According to r²SCAN, harmonic, CaTa4O11 [P6322] (at: M) has a ratio of the lowest phonon gap's upper edge to its lower (1 if there is no gap) by r2SCAN of 1.03, a zero-point energy by r2SCAN of 69.5 meV per atom, a vibrational entropy at 298 K by r2SCAN of 310 J/(mol K) and a lowest phonon at M (negative if imaginary) by r2SCAN of 49 cm⁻¹.
According to r²SCAN, harmonic, Ra2BaTeO6 [R-3, No. 148] has a ratio of the lowest phonon gap's upper edge to its lower (1 if there is no gap) by r2SCAN of 1.2, a zero-point energy by r2SCAN of 51.2 meV per atom and a vibrational entropy at 298 K by r2SCAN of 294 J/(mol K).